Calculated properties

- corundum-type Mg4Ta2O9 in P-3c1, O 1s core level, reference: IrO2, in space group 136: r2SCAN meta-GGA binding energy from the valence band top 527.94 eV, binding energy shift -2.06 eV, initial state part of the shift -4.03 eV, screening part of the shift 1.96 eV